BaHfTe2 [#63]
functional: DFT (r2SCAN)
conventional cell volume (160 atoms): 5746 Å³
volume per atom: 35.91 Å³

hcp hafnium [#194]
functional: SCAN
cell volume V (2 atoms): 43.02 Å³

SrMn2Ge2O8 [#1]
functional: PBE+U
unit-cell volume (13 atoms): 189.5 Å³

Mo4Se7S [Cm]
functional: rVV10
volume of the unit cell (24 atoms): 516.1 Å³
volume per atom: 21.51 Å³

silicon dioxide (SiO2) [#141]
functional: SevenNet-0 (machine-learned potential)
unit cell volume (Z = 4): 105.0 Å³

ScPd2 [#70]
functional: BEEF-vdW
unit-cell volume: 414.0 Å³
number of formula units Z: 8

Sr2Ir3Ga [#166]
functional: DFT (r2SCAN)
volume of the conventional unit cell (hexagonal axes, 18 atoms): 344.3 Å³
volume per atom: 19.13 Å³

trinickel boride (Ni3B) [#62]
functional: r2SCAN+rVV10
unit cell volume: 145.1 Å³
number of atoms in the cell: 16

CsAuS2 [#127]
functional: MACE-MPA-0 (machine-learned potential)
volume of the unit cell (8 atoms): 254.6 Å³
volume per atom: 31.83 Å³

SrAuSi3 [I4mm]
functional: r2SCAN+D4
volume of the unit cell (Z = 2): 192.0 Å³

YSc4GaN6 [#10]
functional: DFT (r2SCAN)
conventional cell volume: 140.9 Å³
number of formula units Z: 1

WReS2Te2 [#6]
functional: PBE+D3(BJ)
unit cell volume (Z = 2): 248.4 Å³

ZnHg3SeTe3 [#160]
functional: MS-B86bl
volume of the conventional unit cell (hexagonal axes): 772.8 Å³
number of atoms in the cell: 24

La2YIn3Se6 [#12]
functional: SevenNet-l3i5 (machine-learned potential)
cell volume (Z = 2): 765.8 Å³

ordered W2.5Mo0.5Ni [#115]
functional: DFT (r2SCAN)
cell volume (8 atoms): 116.4 Å³

WTi2S6 [#162]
functional: DFT (PBEsol)
cell volume V (9 atoms): 162.1 Å³
volume per atom: 18.02 Å³

Sr4GeSeI2 [#10]
functional: TM
conventional cell volume (Z = 1): 285.1 Å³
volume per atom: 35.64 Å³

NaBaHgSb [#216]
functional: hybrid DFT (HSE06)
volume of the unit cell (16 atoms): 525.1 Å³
volume per atom: 32.82 Å³

MgH4O2Br2 [#12]
functional: DFT (PBEsol)
cell volume (Z = 2): 280.0 Å³
volume per atom: 15.55 Å³

Hf2TiTe3H6 [Cm]
functional: PET-OMAD-S (machine-learned potential)
cell volume V (Z = 2): 306.1 Å³
volume per atom: 12.75 Å³

Ge4SnSiN8 [R3m]
functional: DFT (r2SCAN)
unit cell volume (hexagonal axes): 426.7 Å³
number of atoms in the cell: 42

ordered Zr0.5Ti0.5S2 [#115]
functional: DFT (PBE)
unit cell volume: 118.2 Å³
number of atoms in the cell: 6
volume per atom: 19.69 Å³

AgCu3Ni2Al2 [Pmm2]
functional: SevenNet-l3i5 (machine-learned potential)
cell volume V: 102.6 Å³
number of atoms in the cell: 8

CaCo5Zn7 [#44]
functional: DFT (r2SCAN)
unit cell volume (26 atoms): 359.8 Å³